First-principles data

Q: What does r²SCAN give for a (001)-oriented HfTiZnN surface (Cmcm, #63)?
A: The vacuum work function is 3.76 eV.

Task: estimate the r²SCAN result for Rb<sub>2</sub>AgNbO<sub>4</sub> (I-4, #82).
Answer: minimum Nb–O interatomic distance 1.86 Å, minimum Ag–O interatomic distance 2.32 Å and minimum Rb–O interatomic distance 2.75 Å

Q: What does GGA-PBEsol give for Cu<sub>2</sub>CdIn<sub>2</sub>Se<sub>3</sub>S<sub>2</sub> (Cm, #8)?
A: The ΔH<sub>f</sub> is -0.47 eV atom⁻¹.

Task: estimate the r²SCAN result for NaCd<sub>2</sub>AlTe<sub>4</sub> (I-42m, #121).
Answer: shear modulus (VRH average) 10.92 GPa, polycrystalline Young's modulus (Hill) 29.63 GPa, elastic constant C<sub>11</sub> 48.60 GPa, elastic constant C<sub>12</sub> 29.25 GPa and elastic constant C<sub>13</sub> 30.09 GPa